First-principles data

According to r2SCAN with HSE06 band edges, an O vacancy (V_O) in Y6WO12 [R-3] (site 18f at 0.03 0.22 0.4) (remark: further charges may be stable) has an emission linewidth at room temperature for hole capture by the +1 charge state of 0.66 eV.
At the r2SCAN+rVV10 level, K2MgPuSe4 [P2/m] shows a splitting between the top valence band and the next same-spin band of 0.12 eV.
At the rMS-RPBEl level, Rh4Ni [R-3m] shows a magnetic moment per atom of 0.18 Bohr magnetons per atom.
According to r2SCAN meta-GGA, LiAg3Cl4 [I-42m] has a hole conductivity effective mass (directional harmonic mean) of 1.706 m₀.
At the r2SCAN+U shifted to the HSE06 gap level, MgMnGe2O6 [C2/c] shows a RI (long-wavelength limit) of 1.81, an electronic dielectric constant of 3.27, a refractive index n (λ = 589 nm) of 1.84, a birefringence Δn at long wavelengths of 0.026, a birefringence Δn at 589 nm of 0.027 and an Abbe coefficient of 38.
According to r2SCAN meta-GGA, a (001)-oriented RuP3 surface [P-1] (P-terminated, with Ru beneath) has a perpendicular relaxation of the outermost phosphorus atoms away from the slab's central plane of 0.07 Å.
According to r2SCAN meta-GGA, La2MgRh4Si3 [P-4m2] has an interband contribution to ε2 at 0.5 eV of 53, an interband contribution to ε2 at 0.75 eV of 38, an interband contribution to ε2 at 1 eV of 33, an interband contribution to ε2 at 1.25 eV of 28, an interband contribution to ε2 at 1.5 eV of 18 and an interband contribution to ε2 at 2 eV of 17.
At the r2SCAN+rVV10 level, Ag3PtCl8 [C222] shows a calculated energy band gap of 0.00 eV.
At the r2SCAN+SOC level, W incorporated on the Sc sublattice (W_Sc) (next to 7 Cu, 6 Sc and 1 Zn) in Sc6Cu5Zn [Cmmm] (1 in 18) (remark: doubtful: it includes the strain energy of another functional's geometry) shows a substitutional energy of 2.43 eV.
At the HSE06 hybrid DFT level, P incorporated on the Si sublattice (P_Si) in BeZnSi2As4 [I-4] (site 2d at 0 0.5 0.75) shows a charge-state transition level (+1/0) referenced to the VBM of 1.49 eV, a charge-state transition level (+1/0) under the CBM of 0.27 eV, a charge-state transition level (0/-1) referenced to the VBM of 1.76 eV and a charge-state transition level (0/-1) under the CBM of 0.00 eV.
At the AM05 level, GeSi6C [R3m] shows a near-Fermi-level density of states (DOS, window half-width ≈ 0.2 eV) of 0.049 states/eV per atom.
According to HSE06 hybrid DFT, MgMnBr4 [P2/m] has a calculated energy band gap of 4.47 eV.
According to r2SCAN meta-GGA, HoCo2B2 [I4/mmm] has a bulk modulus B0 of 157 GPa.
According to r2SCAN+U, Mn4Ta2O9 [P-3c1] has a magnetic moment per atom of 0.00 Bohr magnetons per atom.
According to DFT (PBEsol), ScNb3O6 [P63/mcm] has a bulk modulus B0 of 176 GPa.
At the r2SCAN meta-GGA level, BaY2Pt9 [R-3m] shows a N(EF) with SOC of 0.68 per eV per atom.
According to r2SCAN+rVV10 with HSE06 band edges, CuGaSe2(110) (I-42d) covered by La2Zr2O7(110) (Fd-3m) has a valence band step from the substrate to the film of -2.58 eV and a conduction band step from the substrate to the film of 1.60 eV.
According to DFT (PBEsol), CsBH4 [F-43m] has an average volume per atom of 15.6 Å³ per atom.
According to r2SCAN+rVV10, C10H15NO2S [P21] has an electron effective mass m* of 27.00 m₀.
At the r2SCAN+rVV10 shifted to the HSE06 gap level, Mg2CdZnSe4 [I-42m] shows a calculated blueshift of the absorption onset from the bandgap of 0.03 eV, an energy at which direct absorption first reaches 10 per micrometre of 3.88 eV, an optical absorption coefficient for vertical transitions at a wavelength of 589 nm of 0.00 per μm and a theoretical maximum power conversion efficiency of a 0.5 μm thick solar cell from direct absorption of 7.9 %.
According to r2SCAN meta-GGA, YSc5Cu6 [Immm] has an unscreened Drude plasma frequency ħω_p of 4.55 eV, a smallest principal value of unscreened ħω_p of 4.46 eV, a lowest plasmon energy of 12.82 eV, a −Re(ε)/Im(ε) at a wavelength of 633 nm of 0.30, a solar absorptance of an opaque sample of 39 % and a T_vis of a 10 nm film of 49 %.
At the r2SCAN+rVV10 level, P4/mmm PdHg(111) on P4/nmm SnO(001) shows a shortest interfacial contact distance of 2.51 Å and an interfacial dipole shift of 0.77 eV.
At the r2SCAN meta-GGA level, Cu2Ag2AuZn2 [C2/m] shows a ρλ product along the least favorable axis of 11.3 ×10⁻¹⁶ Ω m².
According to r2SCAN meta-GGA, LaMn2SiN [Cmcm] has an E above hull of 0.0 meV per atom, a cohesive energy (E_coh) of 4.85 eV/atom and a mass density of 6.02 g/cc.
At the r2SCAN meta-GGA level, Pd5Si2 [C2/c] shows a superconducting gap Δ of 0.018 meV, a London magnetic penetration depth of 60 nm, a coherence length of 4300 nm, an electronic heat capacity coefficient renormalised by electron-phonon coupling of 7.1 mJ/(K² mol of formula units), a spin-summed density of states at the Fermi energy of 0.31 per eV per atom and a ħω_p of 3.9 eV.
At the r2SCAN meta-GGA level, Sc3Ni4Ge4 [Immm] shows a magnetic moment per atom of 0.00 Bohr magnetons per atom.
At the r2SCAN meta-GGA level, orthorhombic GdScO3 shows a Vzz(Gd) of -17.5 ×10²¹ V/m², an asymmetry parameter η of the Gd EFG tensor of 0.62, an unsigned quadrupole coupling constant (QCC) of Gd of 538 MHz, a max. NQR freq. (Gd) of 286 MHz, a Vzz(Sc) of -1.17 ×10²¹ V/m² and an asymmetry parameter η of the Sc EFG tensor of 0.95.
At the SevenNet-0 (machine-learned potential) level, LaErCu2Si2 [P-3m1] shows an E_form of -0.67 eV/atom.
According to r2SCAN meta-GGA, NaBa3IrO6 [R-3c] has a mean vibrational frequency of 263 cm-1, a Debye temperature from the mean phonon frequency of 504 K, a max. phononic bandgap width of 15 cm-1, a zero-point energy of 48.9 meV per atom and a specific heat capacity at constant volume cV (T = 298 K) of 0.323 J g⁻¹ K⁻¹.
According to r2SCAN meta-GGA, ZnC2O4 [P21/c] (remark: without LO-TO splitting) has an ω_max(Γ) of 1635 cm-1.
According to MGGAC, InSbF6 [C2/m] (+2.25% shear strain between [100] and [010]) (remark: doubtful: the cells may differ in a second way, such as a distortion that only some of them made, so their differences needn't come from the stated change) has a calculated energy band gap of 3.63 eV.
According to r2SCAN+rVV10, SrLaBi [P4/nmm] has an interband contribution to ε2 at 0.5 eV of 11, an interband contribution to ε2 at 0.75 eV of 14, an interband contribution to ε2 at 1 eV of 13, an interband contribution to ε2 at 1.25 eV of 13, an interband contribution to ε2 at 1.5 eV of 12 and an interband contribution to ε2 at 2 eV of 9.3.